Simulation summary

compound, symmetry, functional, result
monoclinic ordered Cs₀.₂Na₀.₈Br, No. 12, r2SCAN+rVV10 shifted to the HSE06 gap, refractive index extrapolated to infinite wavelength 1.67; electronic part of the relative permittivity (ε_el) 2.79; refractive index n (λ = 589 nm) 1.70; long-wavelength Δn 0.015; birefringence at 589 nm 0.017; Abbe value 36
monoclinic CsHICl, No. 6, r2SCAN+rVV10 shifted to the HSE06 gap, refractive index extrapolated to infinite wavelength 1.67; electronic part of the relative permittivity (ε_el) 2.80; refractive index n (λ = 589 nm) 1.71; long-wavelength Δn 0.215; birefringence at 589 nm 0.240; Abbe value 29
tetragonal Rb₂BaPuF₈, No. 119, r2SCAN shifted to the HSE06 gap, refractive index extrapolated to infinite wavelength 1.50; electronic part of the relative permittivity (ε_el) 2.25; refractive index n (λ = 589 nm) 1.51; long-wavelength Δn 0.007; birefringence at 589 nm 0.008; Abbe value 72
orthorhombic C₈H₁₆Br₄S₄Sn, No. 63, r2SCAN+rVV10 shifted to the HSE06 gap, refractive index extrapolated to infinite wavelength 1.95; electronic part of the relative permittivity (ε_el) 3.80; refractive index n (λ = 589 nm) 2.04; long-wavelength Δn 0.146; birefringence at 589 nm 0.184; threshold energy for direct absorption of 1 per micrometer 2.55 eV
monoclinic K₄ThSe₄, No. 12, r2SCAN+rVV10 shifted to the HSE06 gap, refractive index extrapolated to infinite wavelength 2.00; electronic part of the relative permittivity (ε_el) 4.01; refractive index n (λ = 589 nm) 2.12; long-wavelength Δn 0.095; birefringence at 589 nm 0.123; threshold energy for direct absorption of 1 per micrometer 2.87 eV
CaP2S6, C2/c, r2SCAN shifted to the HSE06 gap, refractive index extrapolated to infinite wavelength 2.32; electronic part of the relative permittivity (ε_el) 5.38; refractive index n (λ = 589 nm) 2.45; long-wavelength Δn 0.094; birefringence at 589 nm 0.129; Abbe value 13
Bi3SbTe6, P21/m, r2SCAN shifted to the HSE06 gap with spin–orbit coupling, refractive index extrapolated to infinite wavelength 5.14; electronic part of the relative permittivity (ε_el) 26.4; refractive index n (λ = 589 nm) 4.56; long-wavelength Δn 0.976; birefringence at 589 nm 0.422; threshold energy for direct absorption of 1 per micrometer 0.60 eV
monoclinic Ag₃NpCl₇, No. 8, r2SCAN+rVV10 shifted to the HSE06 gap, refractive index extrapolated to infinite wavelength 1.93; electronic part of the relative permittivity (ε_el) 3.72; refractive index n (λ = 589 nm) 2.04; long-wavelength Δn 0.036; birefringence at 589 nm 0.060; threshold energy for direct absorption of 1 per micrometer 2.35 eV
monoclinic Na₂MnO₂, No. 15, r2SCAN+U shifted to the HSE06 gap, refractive index extrapolated to infinite wavelength 1.79; electronic part of the relative permittivity (ε_el) 3.19; refractive index n (λ = 589 nm) 1.86; long-wavelength Δn 0.013; birefringence at 589 nm 0.012; threshold energy for direct absorption of 1 per micrometer 2.53 eV
Ag2Cr2SnS6, C2/m, r2SCAN shifted to the HSE06 gap, refractive index extrapolated to infinite wavelength 2.63; electronic part of the relative permittivity (ε_el) 6.94; refractive index n (λ = 589 nm) 2.91; long-wavelength Δn 0.082; birefringence at 589 nm 0.191; threshold energy for direct absorption of 1 per micrometer 2.71 eV
NaBa2NpO6, Fm-3m, r2SCAN shifted to the HSE06 gap, refractive index extrapolated to infinite wavelength 1.99; electronic part of the relative permittivity (ε_el) 3.95; refractive index n (λ = 589 nm) 2.04; Abbe value 26; threshold energy for direct absorption of 1 per micrometer 3.85 eV; calculated onset–gap separation (E_onset − E_gap) 0.71 eV
triclinic Na₃Li₃Ti₂F₁₂, No. 2, r2SCAN+U shifted to the HSE06 gap, refractive index extrapolated to infinite wavelength 1.42; electronic part of the relative permittivity (ε_el) 2.01; refractive index n (λ = 589 nm) 1.43; Abbe value 75; threshold energy for direct absorption of 1 per micrometer 8.05 eV; calculated onset–gap separation (E_onset − E_gap) 4.70 eV